Simulation summary

NaLiAg2Cl6 (C2/c, no. 15); r2SCAN+rVV10; Ag 4d contribution to N(EF) in states per eV per Ag atom: 0.22; Cl 3p contribution to N(EF) in states per eV per Cl atom: 0.15
AgCuCdSiTe4 (I-4, no. 82), (1 0 1) surface plane; r2SCAN+rVV10; surface energy γ: 0.5 J/m²
Mg4O3F2 (C2/m, no. 12); PET-OMAD-S (machine-learned potential); average volume per atom: 10 A^3/atom
In4SnO8 (C2/m, no. 12); r2SCAN; lowest zone-center optical phonon frequency (negative if imaginary): 63.98 cm⁻¹; ε∞ (isotropic average): 4.044; directionally averaged long-wavelength refractive index: 2.011